Formula & Symmetry & System & Theory & Result \\
\hline
WAl5 & P6322 & (10-10) surface, ending in half a plane of Al over WAl3 & r2SCAN meta-GGA & work function Φ 4.3 eV \\
GeP & P-3m1 & on the lattice of SiP & rev-vdW-DF2 & mean nearest-neighbour distance 2.328 Å; mean Ge-site bond distance (CN = 4) 2.365 Å \\